Task: estimate the r2SCAN result for intermetallic MgRuGa₅ (#123).
Answer: hull distance 108 meV/atom, cohesive energy 3.35 eV atom⁻¹, N(EF) 0.28 per eV per atom, Sommerfeld parameter γ from the bare DOS at EF 4.62 mJ/(mol K²) and crystallographic density Dx 6.68 g/cm^3

Task: estimate the r2SCAN result for ordered NiGe₀.₁₂₅Si₀.₈₇₅ (#2).
Answer: hull distance 12 meV/atom, cohesive energy 5.06 eV atom⁻¹, N(EF) 0.26 per eV per atom, Sommerfeld parameter γ from the bare DOS at EF 1.24 mJ/(mol K²) and crystallographic density Dx 6.35 g/cm^3

Task: estimate the r2SCAN result for intermetallic Pd₅Au₅Al₂ (#12).
Answer: hull distance 70 meV/atom, cohesive energy 4.12 eV atom⁻¹, N(EF) 0.33 per eV per atom, Sommerfeld parameter γ from the bare DOS at EF 9.2 mJ/(mol K²), crystallographic density Dx 13.8 g/cm^3 and formation energy with SOC -0.391 eV atom⁻¹

Task: estimate the r2SCAN result for intermetallic CaCuZn₃ (#63).
Answer: hull distance 56 meV/atom, cohesive energy 2.28 eV atom⁻¹, N(EF) 0.36 per eV per atom, Sommerfeld parameter γ from the bare DOS at EF 4.20 mJ/(mol K²) and crystallographic density Dx 5.80 g/cm^3